DFT results

compound & space group & case & theory & remark & result \\
\hline
Na2GeS3 & P21/c & electrons & HSE06 + SOC & - & Seebeck coefficient S at T = 300 K and doping concentration 1e+18 cm⁻³ -380 μV/K; Seebeck coefficient S at T = 300 K and doping concentration 1e+19 cm⁻³ -195 μV/K; Seebeck coefficient S at T = 300 K and doping concentration 1e+20 cm⁻³ -84 μV/K \\
orthorhombic Ag$_2$HgGeSe$_2$S$_2$ & #42 & p-type transport & r2SCAN + SOC & The undoped crystal's own electrons and holes change the coefficient by 10 μV/K or more up to 10¹⁸ per cm³ at 300 K, up to 10¹⁹ at 600 K and up to 10²⁰ at 900 K, and the second set's often at heavier doping and lower temperature too. Those values, of which some even have their sign reversed, hang on the gap, and on giving electrons and holes the same relaxation time. r2SCAN usually makes a gap too narrow. HSE06 gives these bands a gap of 0.82 eV & Seebeck coefficient S at T = 300 K and doping concentration 1e+18 cm⁻³ 545 μV/K; Seebeck coefficient S at T = 300 K and doping concentration 1e+19 cm⁻³ 388 μV/K; Seebeck coefficient S at T = 300 K and doping concentration 1e+20 cm⁻³ 213 μV/K; Seebeck coefficient S at T = 300 K and doping concentration 1e+21 cm⁻³ 79 μV/K \\
CuAu-ordered CuAlS$_2$ & - & p-type transport & HSE06 + SOC & - & Seebeck coefficient S at T = 300 K and doping concentration 1e+18 cm⁻³ 570 μV/K; Seebeck coefficient S at T = 300 K and doping concentration 1e+19 cm⁻³ 374 μV/K; Seebeck coefficient S at T = 300 K and doping concentration 1e+20 cm⁻³ 189 μV/K; Seebeck coefficient S at T = 300 K and doping concentration 1e+21 cm⁻³ 69 μV/K \\
Tl2HgSnSe4 & I-42m & electrons & HSE06 + SOC & - & Seebeck coefficient S at T = 300 K and doping concentration 1e+18 cm⁻³ -426 μV/K; Seebeck coefficient S at T = 300 K and doping concentration 1e+19 cm⁻³ -234 μV/K; Seebeck coefficient S at T = 300 K and doping concentration 1e+20 cm⁻³ -99 μV/K; Seebeck coefficient S at T = 300 K and doping concentration 1e+21 cm⁻³ -32 μV/K \\
BaAs2O6 & C2/c & holes & r2SCAN + SOC & - & Seebeck coefficient S at T = 300 K and doping concentration 1e+18 cm⁻³ 670 μV/K; Seebeck coefficient S at T = 300 K and doping concentration 1e+19 cm⁻³ 471 μV/K; Seebeck coefficient S at T = 300 K and doping concentration 1e+20 cm⁻³ 274 μV/K; Seebeck coefficient S at T = 300 K and doping concentration 1e+21 cm⁻³ 90 μV/K \\
rhombohedral KPt$_2$Se$_3$ & #166 & p-type transport & r2SCAN + SOC & The undoped crystal's own electrons and holes change the coefficient by 10 μV/K or more up to 10¹⁹ per cm³ at 900 K, and the second set's often at heavier doping and lower temperature too. Those values, of which some even have their sign reversed, hang on the gap, and on giving electrons and holes the same relaxation time. r2SCAN usually makes a gap too narrow. HSE06 gives these bands a gap of 1.44 eV & Seebeck coefficient S at T = 300 K and doping concentration 1e+18 cm⁻³ 601 μV/K; Seebeck coefficient S at T = 300 K and doping concentration 1e+19 cm⁻³ 404 μV/K; Seebeck coefficient S at T = 300 K and doping concentration 1e+20 cm⁻³ 216 μV/K; Seebeck coefficient S at T = 300 K and doping concentration 1e+21 cm⁻³ 73 μV/K \\
NbCoSn & F-43m & holes & r2SCAN + SOC & The undoped crystal's own electrons and holes change the coefficient by 10 μV/K or more up to 10¹⁹ per cm³ at 900 K, and the second set's often at heavier doping and lower temperature too. Those values hang on the gap, and on giving electrons and holes the same relaxation time. HSE06 gives these bands a gap of 1.41 eV & Seebeck coefficient S at T = 300 K and doping concentration 1e+18 cm⁻³ 726 μV/K; Seebeck coefficient S at T = 300 K and doping concentration 1e+19 cm⁻³ 528 μV/K; Seebeck coefficient S at T = 300 K and doping concentration 1e+20 cm⁻³ 333 μV/K; Seebeck coefficient S at T = 300 K and doping concentration 1e+21 cm⁻³ 157 μV/K \\
Ag2ZnGeSe4 & I-4 & holes & HSE06 + SOC & - & Seebeck coefficient S at T = 300 K and doping concentration 1e+18 cm⁻³ 441 μV/K; Seebeck coefficient S at T = 300 K and doping concentration 1e+19 cm⁻³ 256 μV/K; Seebeck coefficient S at T = 300 K and doping concentration 1e+20 cm⁻³ 125 μV/K; Seebeck coefficient S at T = 300 K and doping concentration 1e+21 cm⁻³ 57 μV/K \\